[hybrid DFT (HSE06)] CuGaSe2 [P-4m2, tetragonal]: unit cell volume (Z = 1) = 88.48 Å³
[SevenNet-0+D3(BJ) (machine-learned potential)] HfSSe [P3m1, trigonal]: cell volume V (Z = 1) = 67.44 Å³
[r²SCAN+rVV10] MnNb5Rh4 [P4/mmm, tetragonal]: volume of the conventional unit cell = 152.8 Å³, number of atoms in the cell = 10, volume per atom = 15.28 Å³
[DFT (r2SCAN)] O6RuSr2Tl [C2/m, monoclinic]: volume of the conventional unit cell (20 atoms) = 272.8 Å³